Calculated properties

[r²SCAN] intermetallic YZr2Ga in Cmcm, #63: ρλ along the worst axis = 25.4 ×10⁻¹⁶ Ω m²
[r2SCAN+rVV10] tetragonal TlSe in I4/mcm, #140: Pugh's ductility index (B/G) = 2.01, compressional wave velocity = 2.48 km/s, shear wave velocity = 1.36 km/s, mean acoustic wave velocity = 1.51 km/s, Debye temperature = 148 K, minimum lattice contribution to the thermal conductivity = 0.31 W/m-K; vs measured: Debye temperature = 180 K (tetragonal)
[r2SCAN with HSE06 band edges] calcium bismuth gallium oxide (Ca2BiGaO6) in P2_1/c, #14, Sn on the Bi site (Sn_Bi), in equilibrium with the host's decomposition products (remark: further charges may be stable): E_f(q = +1, E_F = E_VBM) = 0.62 eV, E_f(q = 0, E_F = E_VBM) = 1.55 eV, E_f(q = -1, E_F = E_VBM) = 2.51 eV
[r2SCAN+U] FeCr3P6O24 in P1, #1: crystallographic density D_x = 3.09 g/cm3
[r2SCAN+U] titanium vanadium oxide (Ti3VO8) in C222, #21: DOS effective mass m_d* of the conduction band = 3.9 m_0, effective density of states in the conduction band at 300 K = 1.9e+20 cm⁻³, splitting between the lowest CB and the next like-spin CB = 0.04 eV, energy of the opposite-spin conduction band minimum above the CBM = 0.09 eV, hole effective mass = 6.9 m_0, valence-band density-of-states effective mass = 6.2 m_0
[r²SCAN] intermetallic YbGa2 in P6_3/mmc, #194: average volume of ytterbium atoms by Bader partitioning = 16.6 Å3, average volume of gallium atoms by Bader partitioning = 21.9 Å3
[r2SCAN shifted to the HSE06 gap] lithium neptunium oxide (Li7NpO6) in R3, #146: ordinary index n_o at 589 nm (E ⊥ c) = 1.80, c-axis refractive index at 589 nm = 1.84
[TM] Bi2AsS2 in C2/m: V/N = 25.1 A^3/atom
[HSE] GeSbTe3 in R-3, #148: computed electronic band gap = 0.73 eV
[r²SCAN] YLaTeO6 in P-31c, #163 (remark: without LO-TO splitting): highest optical phonon frequency at Γ = 695 cm-1
[r²SCAN] intermetallic Ag3AlSn in P2_1/m, #11: optical dielectric constant (real part, 633 nm) = -18, optical dielectric constant (imaginary part, 633 nm) = 21
[r²SCAN] SrGeSeO6 in P-31c, #163: elastic stiffness constant C11 = 280 GPa, elastic stiffness constant C12 = 111 GPa, elastic stiffness constant C13 = 57.7 GPa, elastic stiffness constant C33 = 150 GPa, elastic stiffness constant C44 = 48.5 GPa, elastic stiffness constant C15 = 23.4 GPa
[r2SCAN shifted to the HSE06 gap+SOC] Bi2Te3 in Fmm2: refractive index for 589 nm light polarised parallel to the a-axis = 3.85, real part of the refractive index for E ∥ b at 589 nm = 4.99, c-axis refractive index at 589 nm = 4.18; vs measured: Bi2Te3 (phase not stated): refractive index = 9.2 (single crystal, in the basal plane, over 8-14 um wavelength), refractive index = 9.2 (mean over infrared transmission region)
[PET-OMAD-S (machine-learned potential)] Ga3Al5PAs7 in Pm, -1.6% uniaxial strain along [001]: V/N = 22.3 A^3/atom
[r2SCAN+rVV10] melt-quenched amorphous Al0.63Hf0.15Zr0.15Y0.07OxNy (N/(N+O) = 0.4) (remark: a learned potential made the glass; this method failed its lab check; its conductivities tend to be low): harmonic (Allen-Feldman) thermal conductivity at 100 K = 0.404 W/m-K, harmonic (Allen-Feldman) thermal conductivity at 150 K = 0.606 W/m-K, harmonic (Allen-Feldman) thermal conductivity at 200 K = 0.762 W/m-K, harmonic (Allen-Feldman) thermal conductivity at 250 K = 0.878 W/m-K, harmonic (Allen-Feldman) thermal conductivity at 400 K = 1.08 W/m-K, harmonic (Allen-Feldman) thermal conductivity at 500 K = 1.14 W/m-K
[r²SCAN] Ba6Ag5Sn in Immm: absorptive part ε_2 of the interband dielectric function averaged from 800 to 2500 nm = 23
[r2SCAN with HSE06 band edges] tetragonal MgF2, Mg self-interstitial (Mg_i) (remark: further charges may be stable): transition level ε(0/2+) measured from the VBM = 8.06 eV, transition level ε(0/2+) measured down from the CBM = 1.41 eV
[GGA-PBEsol] intermetallic CoNiAgCu in Pmm2, #25, -1% axial strain in the [001] direction: element-resolved orbital moment for the most magnetic element = 0.122 Bohr magnetons, strain energy = 0.710 meV per atom, stress along the uniaxial loading direction (positive for tension) = -1.649 GPa
[r2SCAN+rVV10] C17H14ClFN2O in P-1, #2: average volume of carbon atoms by Bader partitioning = 9.8 Å3, average volume of hydrogen atoms by Bader partitioning = 6.3 Å3, average volume of oxygen atoms by Bader partitioning = 18.2 Å3, average volume of nitrogen atoms by Bader partitioning = 12.5 Å3, average volume of chlorine atoms by Bader partitioning = 30.0 Å3, average volume of fluorine atoms by Bader partitioning = 15.4 Å3
[r²SCAN] intermetallic La2PdIn8 in P4/mmm, #123: incompressibility = 61 GPa
[r²SCAN] calcium zirconium oxide (CaZrO3) in R-3, #148: incompressibility = 138 GPa; vs measured: CaZrO3 (GdFeO3-type perovskite, Pnma): bulk modulus = 154 GPa (isothermal, from high-pressure compression)
[HSE] Ga6PAs2Sb3 in Cm, #8, neutral P antisite on the Sb site (P_Sb) (site 1 of 3), periodic cell with 36 atoms: computed maximum gap around the Fermi energy = 0.740 eV, computed energy of the lowest unoccupied state relative to the highest occupied state = 0.740 eV
[r²SCAN] GaYTeO6 in P-31c, #163, 600 K: 50% thermal conductivity accumulation frequency = 72 cm-1, 90% thermal conductivity accumulation frequency = 197 cm-1
[r2SCAN+rVV10] cesium americium selenide (CsAmSe2) in R-3m, #166: 400–700 nm absorption cross section per volume of a sphere in water in the small-particle limit = 7.7 μm²/μm³